## BaO$_{3}$Si (space group R-3m, #166), $\mathrm{V_{O}}$ defect, site 18h at 0.14 0.86 0.56
r2SCAN with HSE06 band edges results
remark: further charges may be stable
zero-phonon line (ZPL) for hole capture at q = +1: 3.66 eV
relaxation energy for hole capture in charge state +1: 1.63 eV
⟨ħω⟩ (h⁺ capture, initial q = +1): 70 meV
lower limit on the Huang–Rhys factor for hole capture by a center of charge +1: 23.3
classical hole capture barrier (q = +1): 0.63 eV
free-to-bound emission peak (radiative hole capture, initial q = +1): 2.03 eV